{"formula": "K3Pu3VS8", "sg": "R-3m", "xc": "hybrid DFT (HSE06)", "calculated band gap [eV]": 0.00}
{"formula": "KMnClF2", "sg": "P4/mmm", "xc": "hybrid DFT (HSE06)", "calculated band gap [eV]": 5.37}
{"formula": "Zn2SiO4-II", "xc": "DFT (r2SCAN)", "calculated band gap [eV]": 3.39, "lab value": "Zn2SiO4 (willemite, R-3): band gap 5.4 eV"}
{"formula": "SnGe3", "sg": "P-4m2", "xc": "DFT (r2SCAN)", "calculated band gap [eV]": 0.00}